[r2SCAN] rhombohedral O₁₆Sr₂Zr₇ (R-3): rms displacement along one axis at 298 K (Sr) = 0.072 Å, rms displacement along one axis at 298 K (Zr) = 0.057 Å, rms displacement along one axis at 298 K (O) = 0.073 Å
[r2SCAN] pseudocubic P₄Si₃ (P-43m): rms displacement along one axis at 298 K (Si) = 0.077 Å, rms displacement along one axis at 298 K (P) = 0.080 Å
[r2SCAN] orthorhombic barium dititanate (Pnma): rms displacement along one axis at 298 K (Ba) = 0.088 Å, rms displacement along one axis at 298 K (Ti) = 0.067 Å, rms displacement along one axis at 298 K (O) = 0.088 Å
[r²SCAN+rVV10] orthorhombic CsSe₃TbZn (Cmcm): rms displacement along one axis at 298 K (Cs) = 0.148 Å, rms displacement along one axis at 298 K (Tb) = 0.101 Å, rms displacement along one axis at 298 K (Zn) = 0.116 Å, rms displacement along one axis at 298 K (Se) = 0.104 Å
[r2SCAN] double perovskite GdO₆RuSr₂: rms displacement along one axis at 298 K (Sr) = 0.090 Å, rms displacement along one axis at 298 K (Gd) = 0.065 Å, rms displacement along one axis at 298 K (Ru) = 0.055 Å, rms displacement along one axis at 298 K (O) = 0.092 Å
[r2SCAN] hexagonal Mg₇RuY₃ (P6₃/mmc): rms displacement along one axis at 298 K (Y) = 0.097 Å, rms displacement along one axis at 298 K (Mg) = 0.122 Å, rms displacement along one axis at 298 K (Ru) = 0.093 Å
[r2SCAN] monoclinic Nb₂O₁₂Y₅ (C2/m): rms displacement along one axis at 298 K (Y) = 0.066 Å, rms displacement along one axis at 298 K (Nb) = 0.068 Å, rms displacement along one axis at 298 K (O) = 0.078 Å
[r2SCAN] pyrochlore Y2Ge2O7 (Fd-3m): rms displacement along one axis at 298 K (Y) = 0.068 Å, rms displacement along one axis at 298 K (Ge) = 0.051 Å, rms displacement along one axis at 298 K (O) = 0.065 Å
[r2SCAN] MgZnPtO4 (Imma): rms displacement along one axis at 298 K (Mg) = 0.071 Å, rms displacement along one axis at 298 K (Zn) = 0.076 Å, rms displacement along one axis at 298 K (Pt) = 0.052 Å, rms displacement along one axis at 298 K (O) = 0.070 Å
[r²SCAN+U] orthorhombic lithium manganese phosphate (Pnma): rms displacement along one axis at 298 K (Li) = 0.146 Å, rms displacement along one axis at 298 K (Mn) = 0.082 Å, rms displacement along one axis at 298 K (P) = 0.071 Å, rms displacement along one axis at 298 K (O) = 0.091 Å
[r2SCAN] monoclinic GeRuTe (P2₁/c): rms displacement along one axis at 298 K (Ge) = 0.070 Å, rms displacement along one axis at 298 K (Ru) = 0.057 Å, rms displacement along one axis at 298 K (Te) = 0.062 Å
[r2SCAN] Heusler CeCu₂In: rms displacement along one axis at 298 K (Ce) = 0.087 Å, rms displacement along one axis at 298 K (Cu) = 0.135 Å, rms displacement along one axis at 298 K (In) = 0.088 Å
[r2SCAN] trigonal Cr₂Cs₃NaO₈ (P-3m1): rms displacement along one axis at 298 K (Cs) = 0.156 Å, rms displacement along one axis at 298 K (Na) = 0.154 Å, rms displacement along one axis at 298 K (Cr) = 0.123 Å, rms displacement along one axis at 298 K (O) = 0.178 Å
[r²SCAN+rVV10] In2GeS (I-42d): rms displacement along one axis at 298 K (In) = 0.123 Å, rms displacement along one axis at 298 K (Ge) = 0.119 Å, rms displacement along one axis at 298 K (S) = 0.110 Å
[r²SCAN+rVV10] beta-MgCl2 (P-3m1): rms displacement along one axis at 298 K (Mg) = 0.122 Å, rms displacement along one axis at 298 K (Cl) = 0.119 Å
[r2SCAN] orthorhombic Ru₅Si₃ (Pbam): rms displacement along one axis at 298 K (Ru) = 0.063 Å, rms displacement along one axis at 298 K (Si) = 0.078 Å